Calculations on Mg2Na2F7 (Fd-3m) with r2SCAN yield an unscreened free-carrier plasma energy ħω_p of 0.66 eV, a lowest plasmon frequency of 1.27 eV, a width of the transparent window on the high-energy side of the plasmon of 13.83 eV, a solar absorptance of an opaque sample of 84 %, a visible light transmittance of a 10 nm film of 99 % and a ⟨ε_2^inter⟩ (800–2500 nm) of 1.4.

Calculations on Y3SiSe2 (Immm) with r2SCAN yield an unscreened free-carrier plasma energy ħω_p of 4.02 eV, a lowest of the three principal unscreened plasma energies of 3.85 eV, a lowest plasmon frequency of 16.45 eV, a solar absorptance of an opaque sample of 61 %, a visible light transmittance of a 10 nm film of 48 % and a hyperbolic bandwidth of 0.00 eV.

With r2SCAN, we obtain for AlInMg3 (Pnma) an unscreened free-carrier plasma energy ħω_p of 6.59 eV, a lowest of the three principal unscreened plasma energies of 5.74 eV, a lowest plasmon frequency of 12.10 eV, a plasmonic quality factor −ε_1/ε_2 at 633 nm of 1.7, a solar absorptance of an opaque sample of 16 % and a visible light transmittance of a 10 nm film of 15 %.

Calculations on ZnAg4Y (C2/m) with r2SCAN yield an unscreened free-carrier plasma energy ħω_p of 3.95 eV, a lowest of the three principal unscreened plasma energies of 3.42 eV, a lowest plasmon frequency of 9.44 eV, a plasmonic quality factor −ε_1/ε_2 at 633 nm of 0.43, a solar absorptance of an opaque sample of 35 % and a visible light transmittance of a 10 nm film of 27 %.

With r2SCAN, we obtain for In5CoHf (P4/mmm) an unscreened free-carrier plasma energy ħω_p of 4.54 eV, a lowest of the three principal unscreened plasma energies of 3.06 eV, a lowest plasmon frequency of 12.68 eV, a solar absorptance of an opaque sample of 42 %, a visible light transmittance of a 10 nm film of 16 % and a hyperbolic bandwidth of 0.00 eV.

With r2SCAN, we obtain for SrPd2As2 (I4/mmm) an unscreened free-carrier plasma energy ħω_p of 3.89 eV, a lowest of the three principal unscreened plasma energies of 2.43 eV, a lowest plasmon frequency of 12.67 eV, a plasmonic quality factor −ε_1/ε_2 at 633 nm of 0.31, a solar absorptance of an opaque sample of 43 % and a visible light transmittance of a 10 nm film of 41 %.

With r2SCAN, we obtain for WNiPt3 (C2/c) an unscreened free-carrier plasma energy ħω_p of 3.37 eV, a lowest of the three principal unscreened plasma energies of 2.71 eV, a solar absorptance of an opaque sample of 36 %, a visible light transmittance of a 10 nm film of 10 %, a hyperbolic bandwidth of 0.00 eV and a ⟨ε_2^inter⟩ (800–2500 nm) of 51.

Calculations on Pt3O4 (platinum(II,IV) oxide) (Pm-3n) with r2SCAN yield an unscreened free-carrier plasma energy ħω_p of 3.33 eV, a lowest plasmon frequency of 1.88 eV, a width of the transparent window on the high-energy side of the plasmon of 0.00 eV, a solar absorptance of an opaque sample of 46 %, a visible light transmittance of a 10 nm film of 53 % and a ⟨ε_2^inter⟩ (800–2500 nm) of 30.

With r2SCAN, we obtain for SnPt9Hf2 (P4/mmm) an unscreened free-carrier plasma energy ħω_p of 1.80 eV, a lowest of the three principal unscreened plasma energies of 1.54 eV, a lowest plasmon frequency of 13.39 eV, a solar absorptance of an opaque sample of 43 %, a visible light transmittance of a 10 nm film of 12 % and a hyperbolic bandwidth of 0.00 eV.

With r2SCAN, we obtain for CrTi2B6 (P6/mmm) an unscreened free-carrier plasma energy ħω_p of 3.37 eV, a lowest plasmon frequency of 23.49 eV, a solar absorptance of an opaque sample of 43 %, a visible light transmittance of a 10 nm film of 23 %, a hyperbolic bandwidth of 0.00 eV and a ⟨ε_2^inter⟩ (800–2500 nm) of 40.

Calculations on CuIrZrSc (F-43m) with r2SCAN yield an unscreened free-carrier plasma energy ħω_p of 4.10 eV, a lowest plasmon frequency of 14.13 eV, a plasmonic quality factor −ε_1/ε_2 at 633 nm of 0.07, a solar absorptance of an opaque sample of 45 %, a visible light transmittance of a 10 nm film of 38 % and a ⟨ε_2^inter⟩ (800–2500 nm) of 35.

Calculations on Pd6SbAs2 (C2/m) with r2SCAN yield an unscreened free-carrier plasma energy ħω_p of 3.93 eV, a lowest of the three principal unscreened plasma energies of 3.43 eV, a lowest plasmon frequency of 16.06 eV, a plasmonic quality factor −ε_1/ε_2 at 633 nm of 0.37, a solar absorptance of an opaque sample of 36 % and a visible light transmittance of a 10 nm film of 24 %.